DFT results

- TiSi₂O₆(110) slab (C2/c): r²SCAN+rVV10 surface ionization potential 7.8 eV
- LaIr₃Si₇(112̄3) slab (R3̄c), terminated by Si over 2 Si, from the bulk band edges: HSE06 surface ionization potential 4.4 eV
- alpha-P₃N₅(110) slab (C2/c), terminated by half a plane of P₂N₄ over P, from the bulk band edges: HSE06 surface ionization potential 7.0 eV
- DySBr(013) slab (Pmmn), terminated by Br over Dy, Br, 2 S, Dy and Br, from the bulk band edges: r²SCAN+rVV10 (remark: 4f levels left out) surface ionization potential 6.9 eV
- BiHfSbO₆(101̄2) slab (P3̄1c), terminated by 2 O over O, from the bulk band edges: HSE06 surface ionization potential 7.1 eV
- SrZrO₃(100) slab (Pnma), terminated by 2 O over SrO, from the bulk band edges: HSE06 surface ionization potential 7.2 eV
- AgAlTe₂(100) slab (Pmn2₁), slab thickness = 8.8 Å: r2SCAN surface ionization potential 5.6 eV
- alpha-Ga₄GeO₈(001) slab, terminated by O over Ga, from the bulk band edges: r2SCAN surface ionization potential 8.3 eV
- MnTiN₂(110) slab (I4̄2d): r2SCAN surface ionization potential 3.5 eV
- CrUO₄(111) slab (Pbcn): r2SCAN surface ionization potential 4.5 eV
- GaAl3AsSb3 (P3m1), (11-20) surface, 4.3 Å film: PBEsol surface ionization potential 5.4 eV
- Na₄CdP₂(101̄4) slab (R3̄m), terminated by Na (out of NaP) over P (out of NaP) and Na, from the bulk band edges: r²SCAN+rVV10 surface ionization potential 3.2 eV
- InNbO₃(0001) slab (R3̄), terminated by In over 3 O, from the bulk band edges: r2SCAN surface ionization potential 4.4 eV
- ordered Ga₀.₂₅Al₀.₇₅P(110) slab (P4̄3m), terminated by GaAlP₂ over Al₂P₂, from the bulk band edges: r2SCAN surface ionization potential 5.9 eV
- LaTa₇O₁₉(0001) slab (P6̄c2), terminated by half a plane of O over O, from the bulk band edges: HSE06 surface ionization potential 10.1 eV
- YMnScS₄(110) slab (Imma): r2SCAN surface ionization potential 5.5 eV
- Sr₄(CN₂)N₂(100) slab (Pnma), terminated by Sr over N, N and Sr, from the bulk band edges: HSE06 (remark: The ionisation energy lies outside the usual range, so it may be wrong) surface ionization potential 2.0 eV
- Y₃ScO₆(101̄1) slab (R3̄), terminated by half a plane of Y over O and O, from the bulk band edges: r2SCAN surface ionization potential 5.5 eV
- SrGe₂F₆(001) slab (C2/m), terminated by Ge over F, from the bulk band edges: r²SCAN+rVV10 surface ionization potential 6.5 eV
- CrTiWO₆(110) slab (P4₂nm), terminated by O (out of 3 O) over 2 O (out of 3 O) and Cr₂Ti₂W₂O₆, from the bulk band edges: HSE06 surface ionization potential 6.2 eV
- Na₂SnO₃(101) slab (C2/c): r2SCAN surface ionization potential 5.3 eV